First-principles data

Calculations on tetragonal ordered Sn<sub>0.5</sub>Ge<sub>0.5</sub>As (I-42d, tetragonal) with r2SCAN yield an energy of the α-NaFeO<sub>2</sub>-type polymorph relative to this structure of -94 meV per atom.